Sr8Pd2In in C2/m, monoclinic by DFT (r2SCAN) => energy above hull 91 meV/atom, cohesive energy 2.57 eV/atom, states at Fermi level 0.80 per eV per atom, unenhanced Sommerfeld coefficient 20.7 mJ/(mol K²), density 4.01 g/cm³